Task: estimate the PBE+D3(BJ) result for trigonal ZrSSe [P3m1].
Answer: conventional cell volume 69.23 Å³ and number of atoms in the cell 3